triclinic ordered TiGe0.125Si0.875 in P-1, triclinic, (1-11) slab, outermost layer 4 Si, subsurface 4 Ti; DFT-r2SCAN; out-of-plane displacement of outer silicon atoms (positive away from the slab centre) 0.10 angstrom
Hf4GaSiC2 in P-6m2; DFT-r2SCAN; Re(ε) at 633 nm -1.9; imaginary part of the dielectric constant at a wavelength of 633 nm 18
orthorhombic SnGaZnSb3 in Imm2, orthorhombic; r²SCAN+rVV10; L* value 70; CIE 1976 a* coordinate 1; CIE b* -4; C*ab 5
GaAs0.625Sb0.375/AlAs0.5625P0.4375 heterojunction on GaAs(001); HSE06 + SOC; Ec(AlAs0.5625P0.4375) - Ec(GaAs0.625Sb0.375) -0.243 eV; Ev(GaAs0.625Sb0.375) - Ev(AlAs0.5625P0.4375) 1.297 eV; computed bandgap of GaAs0.625Sb0.375 0.859 eV; computed bandgap of AlAs0.5625P0.4375 1.914 eV
monoclinic GaPtMg3 in P2_1/c, monoclinic; DFT-r2SCAN; average partial charge on magnesium by Bader partitioning 1.50 e; average partial charge on platinum by Bader partitioning -3.22 e; average partial charge on gallium by Bader partitioning -1.29 e
rhombohedral Hf3S3Se2Te in R3, rhombohedral, 2D form, 1 layer; rVV10; cleavage energy 0.36 J m-2
hexagonal BiSr in P6_3/mmc, hexagonal; r²SCAN+rVV10; Sr 4d contribution to N(EF) in states per eV per Sr atom 0.13; Bi 6s contribution to N(EF) in states per eV per Bi atom 0.015; Bi 6p contribution to N(EF) in states per eV per Bi atom 0.40
double perovskite NbYbSr2O6, at 600 K; DFT-r2SCAN; cubic-to-harmonic force ratio in percent at classical thermal displacements 22; 4ph percentage of the scattering rate of heat-carrying modes 16; coherences' conductivity κC as a percentage of total lattice thermal conductivity 35